Q: What does r²SCAN give for KCdTl [Pnma]?
A: The formation energy from the elements is -0.14 eV atom⁻¹.

Q: What does r²SCAN give for double perovskite Sr2AlTaO6 [Fm-3m, cubic]?
A: The formation energy from the elements is -3.38 eV atom⁻¹.